1. Al1 Fe2 Nb1 (P4/mmm): DFT (PBEsol) unit cell volume 50.67 Å³, number of atoms in the cell 4
2. Sb2 Sr2 Zn1 (Pm): r²SCAN+rVV10 unit cell volume (45 atoms) 1395 Å³, volume per atom 30.99 Å³
3. Ca1 Cu2 Mg1 (Pnma): r2SCAN meta-GGA unit cell volume 307.8 Å³, number of atoms in the cell 16
4. tetragonal bismuth(III) oxyiodide: PBE+D3(BJ) unit cell volume 146.0 Å³, number of formula units Z 2
5. O1 Sn1 Zn3 (Pm-3m): HSE06 hybrid DFT unit cell volume 79.37 Å³, number of formula units Z 1
6. Ga2Sc3N5 (R3m): MACE-MPA-0 (machine-learned potential) unit cell volume (hexagonal axes, 30 atoms) 406.2 Å³
7. TbB4 (terbium tetraboride) (P4/mbm): r2SCAN meta-GGA unit cell volume 203.4 Å³, number of formula units Z 4
8. Al1 Ga2 Ge3 P3 S3 (P31m): HSE06+D3(BJ) unit cell volume 251.2 Å³, number of formula units Z 1, volume per atom 20.93 Å³
9. O3 Te1 Zr2 (P4/nmm): r²SCAN+rVV10 unit cell volume (Z = 2) 184.2 Å³
10. Rb2KCu3P2 (R-3m): HSE06 hybrid DFT unit cell volume (hexagonal axes) 618.7 Å³, number of atoms in the cell 24
11. ZrWN2 (R-3m): DFT (PBE) unit cell volume (hexagonal axes, Z = 3) 133.2 Å³, volume per atom 11.10 Å³
12. C6H8B2O4 (P-1): r²SCAN+D3(BJ) unit cell volume 174.2 Å³, number of atoms in the cell 20
13. R-diniobium pentoxide: r2SCAN meta-GGA unit cell volume (14 atoms) 196.1 Å³, volume per atom 14.01 Å³
14. F6 Ga1 Hg1 Tl1 (P312): r2SCAN meta-GGA unit cell volume 160.5 Å³, number of formula units Z 1
15. As3 In1 W1 (R-3c): PET-MAD-S 1.6 (machine-learned potential) unit cell volume (hexagonal axes, 30 atoms) 655.8 Å³
16. ordered Zr0.5Ti0.5Si0.5Ge0.5 (Pm): DFT (PBEsol) unit cell volume (8 atoms) 132.2 Å³